DFT results

We ran r2SCAN meta-GGA on monoclinic Pt₆Si₅ in P2₁/m and found that its rms displacement of Pt along the a axis at 298 K is 0.069 Å, its rms vibrational amplitude of Pt in the b direction at 298 K is 0.085 Å, its 298 K rms displacement ⟨u_c²⟩^(1/2) of platinum atoms is 0.066 Å, its rms displacement of Si along the a axis at 298 K is 0.089 Å, its rms vibrational amplitude of Si in the b direction at 298 K is 0.071 Å and its 298 K rms displacement ⟨u_c²⟩^(1/2) of silicon atoms is 0.081 Å.